Calculated properties

At the r2SCAN with HSE06 band edges level, a silicon vacancy defect in La3CuSiS7 in #173 (under the most favorable growth conditions for the defect) (remark: further charges may be stable) shows an energy of formation for net charge +2 with the electron chemical potential at the VBM of 0.17 eV, an energy of formation for net charge +1 with the electron chemical potential at the VBM of 1.28 eV, an energy of formation for net charge 0 with the electron chemical potential at the VBM of 2.06 eV, an energy of formation for net charge -1 with the electron chemical potential at the VBM of 3.77 eV, an energy of formation for net charge -2 with the electron chemical potential at the VBM of 4.72 eV and an energy of formation for net charge -3 with the electron chemical potential at the VBM of 7.08 eV.